First-principles data

Calculations on H in an interstitial position in Lu₆Ni₃Zn₂ (I4/mmm) with r2SCAN yield a binding energy of a single interstitial H atom of 1.08 eV, an effective volume of one added hydrogen atom of 1.2 Å^3 and a change in total magnetic moment of the cell on adding one H atom of -0.57 Bohr magnetons. Calculations on H in an interstitial position in TaCo₃ (P6₃/mmc) with r2SCAN yield a binding energy of a single interstitial H atom of 0.31 eV, an effective volume of one added hydrogen atom of 0.9 Å^3, a change in total magnetic moment of the cell on adding one H atom of -0.98 Bohr magnetons and a loss of net moment upon insertion of a single hydrogen atom of 0.98 Bohr magnetons.